1. BaCs$_2$Na$_2$Sb$_2$ (R$\bar{3}$m), element: Ba: r²SCAN+rVV10 vdW-corrected r2SCAN ω$_{min}$ over optical modes at Γ and cell-doubling modes 23 cm⁻¹